## Al$_2$RhNi in R3m, rhombohedral
r2SCAN results
lowest ω$_{opt}$(Γ) (< 0 if imaginary): 88.22 cm-1

## La3Pd3Ge in Imm2
r2SCAN results
free-carrier plasma frequency: 2.8 eV
root mean square electron velocity on the Fermi surface: 0.38 ×10⁶ m/s
N_↑(E$_F$) + N_↓(E$_F$): 0.50 per eV per atom
electron-phonon interaction constant λ$_{el}$-ph: 0.48
transport electron-phonon coupling constant: 0.46
λ$_{tr}$-weighted median phonon energy: 8.2 meV

## Rb$_3$BiAs$_2$O$_8$ in P$\bar{3}$m1, trigonal
r2SCAN results
computed direct band gap: 3.51 eV
computed electronic band gap E$_g$ with SOC included: 2.69 eV

## Ag2CuPO4 in P1, (010) surface, ending in half a plane of Ag over O, Ag and PO and, on the other side, ending in half a plane of Ag over Cu
r2SCAN results
average surface energy: 0.57 J/m^2
average isotropic surface stress (positive = tensile): -1.2 N/m

## ZnCaOSe in P6$_3$mc, hexagonal
r2SCAN results
energy above hull (E$_{hull}$): 24 meV atom⁻¹
crystal binding energy relative to isolated atoms: 4.24 eV/atom
ρ$_{calc}$: 4.45 g/cm³

## Cu$_2$AgAsSe$_4$ in I$\bar{4}$2m, tetragonal
PBEsol+D3(BJ) results
remark: doubtful: it includes the strain energy of another functional's geometry
ΔH$_f$: 0.0 eV/atom

## GaSc$_3$Te$_2$ in C2/m, monoclinic
r2SCAN results
Fermi-level DOS including spin-orbit effects: 0.20 per eV per atom

## ceria (cerium(IV) oxide), ruthenium in an interstitial position ($\mathrm{Ru_{i}}$)
r2SCAN with HSE06 band edges results
remark: further charges may be stable
ZPL energy for hole capture by the +3 charge state: 2.03 eV
relaxation energy for hole capture in charge state +3: 1.12 eV
⟨ħω⟩ (h⁺ capture, initial q = +3): 39 meV
lower bound on the electron–phonon coupling strength (Huang–Rhys S) for hole capture at defect charge +3: 28.9
classical barrier for nonradiative hole capture in charge state +3: 0.19 eV
emission maximum assuming radiative hole capture by a center of charge +3: 0.91 eV

## BaTiAs$_2$O$_8$ in C2/m, monoclinic
r2SCAN results
elastic constant C$_{11}$: 82.2 GPa
elastic constant C$_{12}$: 46.4 GPa
elastic constant C$_{13}$: 21.7 GPa
elastic constant C$_{22}$: 192 GPa
elastic constant C$_{23}$: 46.5 GPa
elastic constant C$_{33}$: 106 GPa

## Ir$_4$MgSr$_2$Sb$_3$ in P$\bar{4}$m2, tetragonal
r2SCAN results
Re(ε) at 633 nm: 1.3
imaginary part of the dielectric function at 633 nm: 16

## Zr4IrPd in P4/mcc, 193Ir Mössbauer spectrum
r2SCAN results
Ir isomer shift relative to Ir metal: 2.38 mm/s

## Fe$_{11}$Ge$_5$ in P4/mmm, tetragonal
r2SCAN results
magnetic polarization J: 1.67 T
spin polarization P at the Fermi energy: -18 %

## PtFe$_2$Mo in I$\bar{4}$m2, tetragonal
r2SCAN results
computed electronic band gap: 0.0 eV

## Sc$_8$C$_4$Sb$_2$AsP in Imm2, orthorhombic
OFR2 results
density of states within about 0.4 eV of the Fermi energy: 0.271 states/eV per atom

## PdGe on 3C-SiC(110)
r2SCAN results
energy per unit interface area: 2.15 J/m^2

## SrCs$_2$GeBr$_6$ in Fm$\bar{3}$m, cubic
r2SCAN+rVV10 results
Bader partial charge averaged over Cs sites: 0.88 e
Bader partial charge averaged over Sr sites: 1.55 e
Bader partial charge averaged over Ge sites: 1.06 e
Bader partial charge averaged over Br sites: -0.73 e

## Al$_3$GaAsSb$_3$ in P3m1, trigonal
PET-OMAD-S (machine-learned potential) results
ΔH$_f$: -0.1 eV/atom

## Sn$_3$Rh in Cmce, orthorhombic
r2SCAN results
unscreened Drude plasma frequency ħω_p: 3.88 eV
unscreened plasma energy (minimum over polarisation directions): 2.41 eV
ħω of the lowest plasmon: 14.74 eV
total solar absorptance of an opaque surface: 38 %
VLT (10 nm film): 15 %
energy width ΔE of the hyperbolic window: 0.00 eV

## GaLa$_3$O$_6$ in Cmc2$_1$, orthorhombic, dysprosium-on-lanthanum substitution ($\mathrm{Dy_{La}}$), site 8b at 0.19 0.39 0.04, in the growth that favours it most
r2SCAN with HSE06 band edges results
remark: further charges may be stable
defect formation energy ΔH$_D$,q (q = +2, E$_F$ = E$_V$): -1.14 eV
defect formation energy ΔH$_D$,q (q = +1, E$_F$ = E$_V$): -0.43 eV
defect formation energy ΔH$_D$,q (q = 0, E$_F$ = E$_V$): 0.37 eV

## Cu$_4$Ge$_2$HI$_4$Br in P$\bar{3}$m1, trigonal
r2SCAN with independent particles and HSE06's gap results
difference in optical absorption threshold between polarizations: 1.67 eV
ε$_∞$ (IPA): 6.30
theoretical maximum solar cell efficiency for a film 500 nm thick: 32.5 %
optical absorption coefficient α at 589 nm: 3.23 per μm

## Ge$_5$C$_3$ in Cm, monoclinic, +2% biaxial strain in the (001) plane, other dimensions held
r2SCAN results
lowest ω$_{opt}$(Γ) (< 0 if imaginary): 83.82 cm-1

## YGe2NbO8 in I-4m2
LDA results
V/N: 12 Å3/atom

## Pm-3m LuPd(110) on Pnma SrCaSn(100)
r2SCAN+rVV10 results
shortest interfacial contact distance: 2.83 Å
interface dipole potential: 1.56 eV

## GaMg in I4$_1$/a, tetragonal
r2SCAN results
Re(ε) at 633 nm: -14
imaginary part of the dielectric function at 633 nm: 43